Formula & Theory & Result \\
\hline
F-43m GaN(110) on Pnnm RuSb2(110) & r²SCAN+rVV10 & work of separation 1.67 J/m²; shortest distance across 2.12 Å; interface dipole 0.60 eV \\
orthorhombic MoP$_2$(010) deposited on orthorhombic WP$_2$(010) & r²SCAN+rVV10 & work of separation 3.50 J/m²; shortest distance across 2.50 Å; contact potential -0.121 eV \\